Calculated properties

- β-magnesium arsenide in P-3m1, trigonal: HSE net magnetic moment 0.00 μB/formula unit
- NiPd2 in I4/mmm, tetragonal: GGA-PBEsol net magnetic moment 1.42 μB/formula unit
- O4PdZr in P2/c, monoclinic: r²SCAN net magnetic moment 0.00 μB/formula unit
- AsLaO6Si in P312, trigonal: r²SCAN net magnetic moment 0.00 μB/formula unit
- Al4CoRh3 in P4/mmm, tetragonal: v2-sregTM net magnetic moment 0.43 μB/formula unit
- Ni2O9V4 in P-1, triclinic: r2SCAN+U net magnetic moment 0.00 μB/formula unit
- CoLi2NiO4 in P-3m1, trigonal: GGA-PBEsol (remark: another spin order may be lower) net magnetic moment 1.02 μB/formula unit
- NaCaVO4 in Cmcm: r²SCAN net magnetic moment 0.00 μB/formula unit
- perovskite Cu3Mn4NdO12 in Im-3, cubic: r²SCAN (remark: 4f moments left out; the magnetic order is undecided) net magnetic moment 10.0 μB/formula unit
- C2FeNiO6 in R-3, rhombohedral: LDA (remark: not the ground state) net magnetic moment 6.0 μB/formula unit
- Mg3InN3 in R-3m: r²SCAN net magnetic moment 0.00 μB/formula unit
- CaFeNbO6Pb in F-43m, cubic: HSE (remark: not the ground state) net magnetic moment 5.0 μB/formula unit
- F6FeK2Na in Fm-3m, cubic: PBE+U (remark: other calculations of this phase find no net moment) net magnetic moment 5.0 μB/formula unit
- Ba2Mn(PO4)2 in P21/c: r2SCAN+U net magnetic moment 0.00 μB/formula unit
- AuCoY4 in P-1, triclinic: r²SCAN net magnetic moment 0.00 μB/formula unit
- TiMn6Ge6 in P6/mmm: GGA-PBE net magnetic moment 12.21 μB/formula unit
- CrMoN4Ti2 in R3m, rhombohedral: OFR2 (remark: another spin order may be lower) net magnetic moment 2.35 μB/formula unit
- BeB2 (beryllium diboride) in P6/mmm, hexagonal: r²SCAN net magnetic moment 0.00 μB/formula unit
- wurtzite-derived zinc silicon nitride: r²SCAN net magnetic moment 0.00 μB/formula unit
- N4STi5 in R-3m, rhombohedral: GGA-PBEsol net magnetic moment 0.00 μB/formula unit
- AlCs2NaSb2 in Ibam, orthorhombic: GGA-PBE net magnetic moment 0.00 μB/formula unit
- KTlPb2S3 in Cc: r2SCAN+rVV10 net magnetic moment 0.00 μB/formula unit
- CsLiO in R-3m: optB86b-vdW net magnetic moment 0.00 μB/formula unit
- CoMn2O6Ta in P1, triclinic: optB86b-vdW net magnetic moment 2.0 μB/formula unit
- AuNi3 in R-3m, rhombohedral: WC (remark: another spin order may be lower) net magnetic moment 1.73 μB/formula unit
- F8PbSn in Cmmm, orthorhombic: r2SCAN+rVV10 net magnetic moment 0.00 μB/formula unit
- Ba3ScTi2O9 in Cmcm: r²SCAN net magnetic moment 0.00 μB/formula unit
- La2MoO7Sr in P2_1/c, monoclinic: HSE net magnetic moment 0.00 μB/formula unit
- Mo5N4 in R3m, rhombohedral: r²SCAN net magnetic moment 0.00 μB/formula unit
- GeMn5 in P-3m1, trigonal: optPBE-vdW (remark: doubtful) net magnetic moment 3.0 μB/formula unit
- Na2S4SnZr in C2/c, monoclinic: r²SCAN net magnetic moment 0.00 μB/formula unit
- GdKP4Ru4 in P4/mmm, tetragonal: r²SCAN net magnetic moment 0.00 μB/formula unit